{"formula": "Cu2Rh", "sg": "C2/m", "xc": "PBEsol+DMFT", "Sommerfeld constant [mJ/(mol K²)]": 12.048}
{"formula": "CrW2ZrC4", "sg": "R3m", "xc": "PBEsol+DMFT", "Sommerfeld constant [mJ/(mol K²)]": 40.552}
{"formula": "In4AuNi2", "case": "thin (10-11)-oriented layer, about 7 Å thick, orientation given in the ordered crystal's axes, with silver in place of the outermost indium", "xc": "PBEsol+DMFT", "Sommerfeld constant [mJ/(mol K²)]": 11.648}
{"formula": "InTi", "case": "thin (001)-oriented layer, thickness ≈ 10 Å, indexed as {10-10} in the underlying hexagonal cell, Ga substituted for the outermost In", "xc": "PBEsol+DMFT", "Sommerfeld constant [mJ/(mol K²)]": 12.190}